Computed values

formula; space group; case; method; remark; result
Pd2PtGa; P4/mbm; -; DFT-r2SCAN; -; "bare Drude plasma energy 4.42 eV; localised surface plasmon Q factor (−ε1/ε2) for 633 nm light 0.12; total solar absorptance of an opaque surface 38 %; visible light transmission (VLT) through a 10 nm film 18 %; bandwidth of hyperbolic dispersion 0.00 eV; mean imaginary part of the interband dielectric function from 800 to 2500 nm 38"
gallium rhodium oxide (GaRh2O6); P4_2/mnm; -; DFT-r2SCAN; -; total magnetic moment per atom 0.0 μB/atom
ordered Cs1.5K0.5O3; R-3c; -; DFT-r2SCAN; -; "number of 5p electrons per cesium atom in filled states 5.9; centre of gravity of the occupied Cs 5p states with respect to the Fermi energy -8.98 eV; number of 3p electrons per potassium atom in filled states 6.0; centre of gravity of the occupied K 3p states with respect to the Fermi energy -13.96 eV; number of 2p electrons per oxygen atom in filled states 4.4; centre of gravity of the occupied O 2p states with respect to the Fermi energy -4.13 eV"
lutetium palladium silicide (LuPd2Si2); I4/mmm; (103) slab, outermost layer Pd, subsurface Si; DFT-r2SCAN; -; half the trace of the surface stress tensor (tensile positive) 1.3 N/m
gallium fluoride (GaF3); R-3c; -; r2SCAN with HSE06 band edges; only lower bounds; "p-type pinning level above the valence band edge 0.47 eV; EC − EF at the n-type dopability limit -0.50 eV"
barium cerium nitride (BaCeN2); P6_3/mmc; -; full matrix elements in PBEsol, on HSE06's bands; -; "electron mobility μe (full matrix elements) 95 cm² V⁻¹ s⁻¹; full-matrix-element hole mobility 58 cm² V⁻¹ s⁻¹"
La4O4S3Se; Cm; -; DFT-PBEsol; -; atomic volume 19 Å3/atom
lead zirconate (PbZrO3); P2_1/c; at 600 K; DFT-r2SCAN; -; "lattice thermal conductivity along the a axis 1.5 W/(m K); lattice thermal conductivity along the b axis 1.9 W/(m K); phonon thermal conductivity parallel to c 1.7 W/(m K)"
NaInAs; C2/m; -; DFT-PBEsol; doubtful: the gap is so narrow that the bands may be crossed or inverted; computed electronic band gap 0.1 eV
FeCo2Pt6; C2/m; -; DFT-r2SCAN; -; "Js 0.86 T; spin polarisation at the Fermi level -39 %"
RbAlSe2; Fddd; at 300 K; r2SCAN+rVV10; -; "lattice thermal conductivity κL of an individual 100 nm crystallite along the a axis 2.1 W/(m K); intragranular κ_lat along the b axis (grain size 100 nm) 0.39 W/(m K); single-grain lattice thermal conductivity κl (c axis, 100 nm grain) 0.31 W/(m K)"
ClINb2Se2; Imm2; -; r2SCAN+rVV10; -; "EFG Vzz (I) -17.6 ×10²¹ V/m²; iodine electric field gradient (EFG) asymmetry parameter 0.22; magnitude of the I quadrupole coupling constant 293 MHz; highest I NQR frequency 87.1 MHz; EFG Vzz (Cl) -7.41 ×10²¹ V/m²; chlorine electric field gradient (EFG) asymmetry parameter 0.09"
GeLi2SSe3Sn; Cm; +1.6% biaxial strain in the (100) plane; DFT-r2SCAN; -; "a-axis lattice constant 8.450 Å; b 9.773 Å; lattice constant c 6.192 Å; crystallographic density Dx 4.000 g cm⁻³; nearest-neighbor distance averaged over all atoms 2.415 Å; minimum first-shell distance around Ge 2.258 Å"
spinel Se4Y2Zn; -; -; r2SCAN+rVV10 and r2SCAN; -; average energy of the polar longitudinal-optic modes 28 meV
Cmce Ga(100) on Fm-3m Li2O(111); -; -; r2SCAN+rVV10; -; "shortest nearest-neighbor distance across the interface 2.05 Å; interface dipole 2.21 eV"
Pd6Ag5Zn; Cmmm; -; DFT-r2SCAN; -; "mean Bader basin volume V_Bader of Pd 16.5 Å^3; mean Bader basin volume V_Bader of Ag 15.6 Å^3; mean Bader basin volume V_Bader of Zn 11.7 Å^3"
intermetallic CaZrIr; P4/nmm; -; DFT-r2SCAN; -; "L* 70; redness (a*) 3; color parameter b* 9; chroma (C*ab) 10"
barium magnesium oxide (BaMgO2); P4/nmm; at 16 GPa; DFT-HSE06; -; ΔV/V0 -11.58 %
magnesium dititanate (MgTi2O5); Cmcm; at 600 K; DFT-r2SCAN; -; "κ_lat 2.6 W/(m K); lattice thermal conductivity κl in the absence of isotopic disorder 2.6 W/(m K); lattice thermal conductivity at a crystallite size of 100 nm 2.3 W/(m K); thermal diffusivity due to phonons 0.89 mm²/s; CV 2.87 MJ/(m³ K); mode-heat-capacity-weighted average anharmonic linewidth as a percentage of frequency 7.6"
calcium zirconium titanium arsenide (Ca2ZrTiAs4); P2/m; -; DFT-r2SCAN; -; B0 77 GPa
TiIrGa; P-62m; -; DFT-r2SCAN; -; B0 201 GPa
intermetallic Zr3Pd2PtAl3; P-62m; -; DFT-r2SCAN; -; "number of 4d electrons per zirconium atom in filled states 2.9; centre of gravity of the occupied Zr 4d states with respect to the Fermi energy -2.42 eV; number of 4d electrons per palladium atom in filled states 9.1; centre of gravity of the occupied Pd 4d states with respect to the Fermi energy -4.13 eV; number of 5d electrons per platinum atom in filled states 8.9; centre of gravity of the occupied Pt 5d states with respect to the Fermi energy -4.49 eV"
palladium aluminum germanide (PdAl4Ge); I4_1/amd; -; DFT-r2SCAN; -; "number of 4d electrons per palladium atom in filled states 9.3; centre of gravity of the occupied Pd 4d states with respect to the Fermi energy -5.00 eV; number of 3p electrons per aluminum atom in filled states 1.9; centre of gravity of the occupied Al 3p states with respect to the Fermi energy -4.27 eV; number of 4s electrons per germanium atom in filled states 1.2; centre of gravity of the occupied Ge 4s states with respect to the Fermi energy -9.57 eV"
rubidium palladium vanadium sulfide (RbPdVS4); I4/mcm; -; r2SCAN + spin-orbit coupling; -; SOC-corrected r2SCAN band gap 1.38 eV